{"compound": "Zn2GeSe4", "space_group": "I-42m, tetragonal", "method": "PBEsol, with the gap widened to HSE06's", "electronic permittivity with the gap widened to HSE06's": 6.4, "static permittivity with the gap widened to HSE06's": 9.4}
{"compound": "CaBi2O6", "space_group": "P-31m", "method": "PBEsol, with the gap widened to HSE06's", "electronic permittivity with the gap widened to HSE06's": 4.0, "static permittivity with the gap widened to HSE06's": 11.5}
{"compound": "zinc blende BeS", "method": "PBEsol, with the gap widened to HSE06's", "electronic permittivity with the gap widened to HSE06's": 4.9, "static permittivity with the gap widened to HSE06's": 6.6}
{"compound": "SnHfS3", "space_group": "Pnma, orthorhombic", "method": "PBEsol, with the gap widened to HSE06's", "electronic permittivity with the gap widened to HSE06's": 8.8, "static permittivity with the gap widened to HSE06's": 23.5}
{"compound": "MgBeSe2", "space_group": "Pna21", "system": "carriers: electrons", "method": "PBEsol, with the gap widened to HSE06's", "electronic permittivity with the gap widened to HSE06's": 4.8, "static permittivity with the gap widened to HSE06's": 7.5}